DFT results

At the r²SCAN level, Ba3CaMg [Pm-3m] shows a distance to the convex hull of 75 meV atom⁻¹, a cohesive energy of the solid of 1.95 eV/atom, a D(EF) of 0.97 per eV per atom, an unrenormalized Sommerfeld coefficient γ0 of 11.40 mJ/(mol K²) and a calculated density of 3.05 g/cm³. At the r²SCAN level, Sr2Pt4InSn3 [P-4m2] shows a distance to the convex hull of 7 meV atom⁻¹, a cohesive energy of the solid of 4.70 eV/atom, a D(EF) of 0.50 per eV per atom, an unrenormalized Sommerfeld coefficient γ0 of 11.9 mJ/(mol K²), a calculated density of 10.22 g/cm³ and a spin-orbit-corrected formation energy per atom of -0.819 eV/atom. According to r²SCAN, Mg4Ag3Ga [P4/mmm] has a distance to the convex hull of 13 meV atom⁻¹, a cohesive energy of the solid of 2.48 eV/atom, a D(EF) of 0.28 per eV per atom, an unrenormalized Sommerfeld coefficient γ0 of 5.28 mJ/(mol K²) and a calculated density of 5.61 g/cm³. At the r²SCAN level, Sr6Al7O16 [I-43d] shows a distance to the convex hull of 0.0 meV atom⁻¹, a cohesive energy of the solid of 6.05 eV/atom, a D(EF) of 0.08 per eV per atom, an unrenormalized Sommerfeld coefficient γ0 of 5.5 mJ/(mol K²) and a calculated density of 3.42 g/cm³. According to r²SCAN, MgIrZnSi [P63mc] has a distance to the convex hull of 0.0 meV atom⁻¹, a cohesive energy of the solid of 4.33 eV/atom, a D(EF) of 0.17 per eV per atom, an unrenormalized Sommerfeld coefficient γ0 of 1.56 mJ/(mol K²), a calculated density of 8.32 g/cm³ and a spin-orbit-corrected formation energy per atom of -0.571 eV/atom. At the r²SCAN level, La2CoCuGa [P21/m] shows a distance to the convex hull of 88 meV atom⁻¹, a cohesive energy of the solid of 4.13 eV/atom, a D(EF) of 0.81 per eV per atom, an unrenormalized Sommerfeld coefficient γ0 of 9.50 mJ/(mol K²) and a calculated density of 6.80 g/cm³. At the r²SCAN level, Li4Th3Sn4 [Immm] shows a distance to the convex hull of 0.0 meV atom⁻¹, a cohesive energy of the solid of 3.97 eV/atom, a D(EF) of 0.37 per eV per atom, an unrenormalized Sommerfeld coefficient γ0 of 9.7 mJ/(mol K²), a calculated density of 7.63 g/cm³ and a spin-orbit-corrected formation energy per atom of -0.596 eV/atom. At the r²SCAN level, Ca9In3O2 [C2/m] shows a distance to the convex hull of 22 meV atom⁻¹, a cohesive energy of the solid of 3.48 eV/atom, a D(EF) of 0.32 per eV per atom, an unrenormalized Sommerfeld coefficient γ0 of 10.6 mJ/(mol K²) and a calculated density of 3.40 g/cm³. At the r²SCAN level, Na2Cu2TiSe4 [C2/m] shows a distance to the convex hull of 42 meV atom⁻¹, a cohesive energy of the solid of 3.71 eV/atom, a D(EF) of 0.11 per eV per atom, an unrenormalized Sommerfeld coefficient γ0 of 2.34 mJ/(mol K²) and a calculated density of 4.97 g/cm³. At the r²SCAN level, CaAgSi [Imm2] shows a distance to the convex hull of 1 meV atom⁻¹, a cohesive energy of the solid of 3.65 eV/atom, a D(EF) of 0.26 per eV per atom, an unrenormalized Sommerfeld coefficient γ0 of 1.83 mJ/(mol K²) and a calculated density of 4.75 g/cm³. At the r²SCAN level, Pr6Fe13Ag [I4/mcm] shows a distance to the convex hull of 37 meV atom⁻¹, a D(EF) of 0.84 per eV per atom, an unrenormalized Sommerfeld coefficient γ0 of 39.6 mJ/(mol K²), a calculated density of 7.25 g/cm³ and a total magnetization excluding 4f moments of 0.00 μB per formula unit. At the r²SCAN+rVV10 level, Cs2Pu3Br8 [C2/m] shows a distance to the convex hull of 48 meV atom⁻¹, a cohesive energy of the solid of 3.74 eV/atom, a D(EF) of 0.31 per eV per atom, an unrenormalized Sommerfeld coefficient γ0 of 9.4 mJ/(mol K²), a calculated density of 5.36 g/cm³ and a spin-orbit-corrected formation energy per atom of -1.796 eV/atom. At the r²SCAN level, LaTa4O12 [Im-3m] shows a distance to the convex hull of 104 meV atom⁻¹, a cohesive energy of the solid of 7.18 eV/atom, a D(EF) of 0.20 per eV per atom, an unrenormalized Sommerfeld coefficient γ0 of 7.8 mJ/(mol K²), a calculated density of 7.16 g/cm³ and a spin-orbit-corrected formation energy per atom of -3.070 eV/atom. According to r²SCAN, HfN [P63/mmc] has a distance to the convex hull of 52 meV atom⁻¹, a cohesive energy of the solid of 7.44 eV/atom, a D(EF) of 0.22 per eV per atom, an unrenormalized Sommerfeld coefficient γ0 of 1.04 mJ/(mol K²), a calculated density of 13.76 g/cm³ and a spin-orbit-corrected formation energy per atom of -1.862 eV/atom. Experimentally, HfN (Fm-3m) has a Sommerfeld coefficient of 2.72 mJ/(mol K²) (nearly stoichiometric composition), a density of 14 g/cm³ (theoretical density) and a formation enthalpy of -374 kJ/mol (298 K). Experimentally, HfN (cubic, Fm-3m) has a cohesive energy of 7.57 eV per atom (atomization energy from thermochemical data at 298 K). According to r²SCAN, ordered Sr1.5Ca3.5Pt2 [C2/m] has a distance to the convex hull of 97 meV atom⁻¹, a cohesive energy of the solid of 3.66 eV/atom, a D(EF) of 0.59 per eV per atom, an unrenormalized Sommerfeld coefficient γ0 of 9.73 mJ/(mol K²), a calculated density of 5.21 g/cm³ and a spin-orbit-corrected formation energy per atom of -0.585 eV/atom. At the r²SCAN level, Ba3AuIn3Ge2 [P-62m] shows a distance to the convex hull of 95 meV atom⁻¹, a cohesive energy of the solid of 3.32 eV/atom, a D(EF) of 0.34 per eV per atom, an unrenormalized Sommerfeld coefficient γ0 of 7.20 mJ/(mol K²), a calculated density of 6.93 g/cm³ and a spin-orbit-corrected formation energy per atom of -0.607 eV/atom.